Pd<sub>6</sub>Cu<sub>5</sub>Ge [Cmmm, no. 65]
functional: DFT-r2SCAN
E above hull: 0.0 meV/atom
cohesive energy: 4.24 eV/atom
density of states at the Fermi energy: 0.19 per eV per atom
unenhanced Sommerfeld coefficient γ: 5.4 mJ/(mol K²)
volumetric mass density: 10.64 g cm⁻³

ScMg<sub>2</sub> [I4<sub>1</sub>/amd, no. 141]
functional: DFT-r2SCAN
E above hull: 20 meV/atom
cohesive energy: 2.50 eV/atom
density of states at the Fermi energy: 0.77 per eV per atom
unenhanced Sommerfeld coefficient γ: 5.46 mJ/(mol K²)
volumetric mass density: 2.23 g cm⁻³